First-principles data

compound	space group	theory	remark	E − E(Cmmm ordering) [meV/atom]
YTaBi2O8	Immm	PBEsol	doubtful: the cells may differ in a second way, such as a distortion that only some of them made, so their differences needn't come from the stated change	-4.164